Computed values

We ran DFT (LDA) on GeSb₂Se₂Te₂ in Imm2, no. 44 and found that its unit cell volume (14 atoms) is 391.2 Å³.

We ran DFT-r2SCAN on Ti₂BeAlB in Immm, no. 71 and found that its unit cell volume is 244.0 Å³, its number of atoms in the cell is 20 and its volume per atom is 12.20 Å³.

We ran DFT-PBE on Si₃GeTa₂ in F222, no. 22 and found that its volume of the conventional unit cell is 397.7 Å³ and its number of atoms in the cell is 24.

We ran DFT-HSE06 on ScSeS in C2/m and found that its volume of the conventional unit cell is 273.7 Å³, its number of formula units Z is 4 and its volume per atom is 22.81 Å³.

We ran SevenNet-l3i5 (machine-learned potential) on SiPb in Pm3̄m, no. 221 and found that its unit-cell volume (Z = 1) is 47.94 Å³.

When YMn₆Ge₆ in P6/mmm, no. 191 is calculated with TPSS, the cell volume V is 181.1 Å³ and the number of atoms in the cell is 13.

We ran DFT-PBEsol on Mg3Zn4S5Se2 in R3m and found that its cell volume V (hexagonal axes) is 902.2 Å³ and its number of atoms in the cell is 42.

We ran DFT-PBEsol on RhAgCu in P3m1, no. 156 and found that its cell volume is 41.65 Å³ and its number of formula units Z is 1.

We ran DFT-r2SCAN on Ta₃Al in Pm3̄n, no. 223 and found that its unit cell volume is 138.9 Å³ and its number of formula units Z is 2.

We ran r2SCAN+D3(BJ) on SnAs in R3m and found that its volume of the unit cell (hexagonal axes, 12 atoms) is 346.8 Å³ and its volume per atom is 28.90 Å³.

We ran DFT-PBEsol on inverse Heusler Mn₂NiGa in F4̄3m, no. 216 (remark: doubtful) and found that its volume of the conventional unit cell (16 atoms) is 187.0 Å³.

When MgRuSn4 in I4/mcm is calculated with r2SCAN+rVV10, the conventional cell volume is 512.9 Å³ and the number of formula units Z is 4.

When Na₃V₅O₁₄ in P31m, no. 157 is calculated with DFT-r2SCAN, the conventional cell volume is 307.6 Å³ and the number of formula units Z is 1.

We ran r2SCAN+rVV10 on Cs₂Hg₃I₈·H₂O in Cm, no. 8 and found that its conventional cell volume (Z = 2) is 1168 Å³.

We ran rev-vdW-DF2 on Al₂SSe₂ in C2/m, no. 12 and found that its cell volume V is 455.2 Å³, its number of atoms in the cell is 20 and its volume per atom is 22.76 Å³.

We ran r2SCAN+rVV10 on 2H-LaBr2 in P63/mmc and found that its unit-cell volume (Z = 2) is 202.7 Å³.

We ran DFT-r2SCAN on NiPd₂Ag₂ in R3̄m, no. 166 and found that its unit cell volume (hexagonal axes) is 227.0 Å³ and its number of atoms in the cell is 15.

We ran DFT-r2SCAN on Ti₂WIn in P4/mmm, no. 123 and found that its unit-cell volume (4 atoms) is 69.59 Å³.

We ran PET-OMAD-S (machine-learned potential) on CaCN₂ (calcium carbodiimide) in C2/m, no. 12 and found that its unit cell volume is 114.1 Å³ and its number of atoms in the cell is 8.

We ran SevenNet-l3i5 (machine-learned potential) on CaMg₂Ru in Cmcm, no. 63 and found that its unit cell volume is 361.0 Å³ and its number of atoms in the cell is 16.

We ran DFT-r2SCAN on Sm₃MnAlS₇ in P6₃, no. 173 and found that its volume of the conventional unit cell (24 atoms) is 517.9 Å³.

We ran vdW-DF2 on KAgO₂ in Cmcm, no. 63 (remark: doubtful: it relaxed to a cell whose proportions differ from the given one's by over 8%) and found that its conventional cell volume is 320.7 Å³ and its number of atoms in the cell is 16.

We ran DFT-r2SCAN on YZr₂Rh₃ in P4/mmm, no. 123 and found that its volume of the conventional unit cell is 111.5 Å³ and its number of atoms in the cell is 6.

We ran rMS-RPBEl on VWCu₂ in Cmmm, no. 65 and found that its unit cell volume is 104.9 Å³ and its number of formula units Z is 2.